Calculated properties

With PBEsol, we obtain for rock-salt ScS [Fm-3m] a logarithmic average phonon frequency ω_log of 18.1 meV, a London magnetic penetration depth of the defect-free crystal of 38 nm, an intrinsic coherence length ξ0 of 100 nm, a relative spread of the superconducting gap Δk across the Fermi surface of 57 % and an electron–phonon coupling constant times mean square phonon energy of 329 meV².